PBEsol gives Ba$_{3}$B$_{2}$Sn$_{3}$O$_{12}$ (P$\bar{6}$2m) a shear modulus (Hill average) of 46.56 GPa, a Young's modulus (Hill average) of 125.4 GPa, an elastic constant C11 of 215.2 GPa, an elastic constant C12 of 96.64 GPa and an elastic constant C13 of 93.30 GPa. SevenNet-0 (machine-learned potential) predicts that Pb$_{2}$Sn$_{4}$CdHgTe$_{8}$ (Fmmm) has a shear modulus (Hill average) of 16.48 GPa, a Young's modulus (Hill average) of 42.97 GPa, a highest zone-centre vibration of the computed cell of 113.1 cm⁻¹, an energy of mixing from PbSn2HgTe4 and PbSn2CdTe4 in the Pmmm structure of -2.260 meV/atom, a Poisson's ratio (Hill average) of 0.304 and a longitudinal speed of sound in a polycrystal of 2.876 km/s.